high quartz (SiO₂) was studied in LDA (remark: doubtful: it includes the strain energy of another functional's geometry), where its structural energy difference relative to the P1 form equals -43.43 meV per atom.